DFT results

Within r2SCAN shifted to the HSE06 gap, NaCuZrSe3 [Pnma] is found to have a computed absorption onset relative to the band gap of 0.15 eV, an energy at which direct absorption first reaches 10 per micrometre of 2.41 eV, an absorption coefficient at 589 nm from direct transitions of 7.8 per μm and an ideal PCE at 0.5 μm absorber thickness (direct transitions only) of 21.5 %. BaN2Th [No. 194] was studied in r2SCAN shifted to the HSE06 gap, where its computed absorption onset relative to the band gap equals 0.30 eV, its energy at which direct absorption first reaches 10 per micrometre equals 2.30 eV, its absorption coefficient at 589 nm from direct transitions equals 4.2 per μm and its ideal PCE at 0.5 μm absorber thickness (direct transitions only) equals 23.5 %. AlBi2BrCl4Te2 [No. 15] was studied in r2SCAN+rVV10 shifted to the HSE06 gap, where its computed absorption onset relative to the band gap equals 0.48 eV, its energy at which direct absorption first reaches 10 per micrometre equals 2.69 eV, its absorption coefficient at 589 nm from direct transitions equals 2.2 per μm and its ideal PCE at 0.5 μm absorber thickness (direct transitions only) equals 15.3 %. Within r2SCAN shifted to the HSE06 gap, calcium tungstate [No. 14] is found to have a computed absorption onset relative to the band gap of 0.29 eV, an energy at which direct absorption first reaches 10 per micrometre of 3.64 eV, an absorption coefficient at 589 nm from direct transitions of 0.00 per μm and an ideal PCE at 0.5 μm absorber thickness (direct transitions only) of 6.6 %. Al2SnTe [No. 122] was studied in r2SCAN+rVV10 shifted to the HSE06 gap, where its computed absorption onset relative to the band gap equals 0.33 eV, its energy at which direct absorption first reaches 10 per micrometre equals 2.31 eV, its absorption coefficient at 589 nm from direct transitions equals 4.2 per μm and its ideal PCE at 0.5 μm absorber thickness (direct transitions only) equals 19.1 %. Within r2SCAN+rVV10 shifted to the HSE06 gap, Tl3CeBi2Se6 [C2/m] is found to have a computed absorption onset relative to the band gap of 1.54 eV, an energy at which direct absorption first reaches 10 per micrometre of 3.08 eV, an absorption coefficient at 589 nm from direct transitions of 0.33 per μm and an ideal PCE at 0.5 μm absorber thickness (direct transitions only) of 6.3 %. Within r2SCAN+rVV10 shifted to the HSE06 gap, As4Ba5 [No. 64] is found to have a computed absorption onset relative to the band gap of 0.41 eV, an energy at which direct absorption first reaches 10 per micrometre of 1.99 eV, an absorption coefficient at 589 nm from direct transitions of 13 per μm and an ideal PCE at 0.5 μm absorber thickness (direct transitions only) of 21.1 %. Within r2SCAN shifted to the HSE06 gap, CsIrF6 [R-3] is found to have a computed absorption onset relative to the band gap of 0.01 eV, an energy at which direct absorption first reaches 10 per micrometre of 3.18 eV, an absorption coefficient at 589 nm from direct transitions of 0.10 per μm and an ideal PCE at 0.5 μm absorber thickness (direct transitions only) of 3.9 %. P3Pd2Sr [No. 14] was studied in r2SCAN shifted to the HSE06 gap, where its computed absorption onset relative to the band gap equals 0.16 eV, its energy at which direct absorption first reaches 10 per micrometre equals 1.02 eV, its absorption coefficient at 589 nm from direct transitions equals 44 per μm and its ideal PCE at 0.5 μm absorber thickness (direct transitions only) equals 16.3 %. K2MnPo2 [No. 72] was studied in r2SCAN+rVV10 shifted to the HSE06 gap, where its computed absorption onset relative to the band gap equals 0.13 eV, its energy at which direct absorption first reaches 10 per micrometre equals 2.96 eV, its absorption coefficient at 589 nm from direct transitions equals 0.00 per μm and its ideal PCE at 0.5 μm absorber thickness (direct transitions only) equals 12.1 %. Within r2SCAN+rVV10 shifted to the HSE06 gap, As2GeTe4 [No. 166] is found to have a computed absorption onset relative to the band gap of 0.23 eV, an energy at which direct absorption first reaches 10 per micrometre of 0.80 eV, an absorption coefficient at 589 nm from direct transitions of 140 per μm and an ideal PCE at 0.5 μm absorber thickness (direct transitions only) of 10.9 %. AsCu2GaSe4 [No. 121] was studied in r2SCAN shifted to the HSE06 gap, where its computed absorption onset relative to the band gap equals 0.66 eV, its energy at which direct absorption first reaches 10 per micrometre equals 1.63 eV, its absorption coefficient at 589 nm from direct transitions equals 40 per μm and its ideal PCE at 0.5 μm absorber thickness (direct transitions only) equals 8.3 %.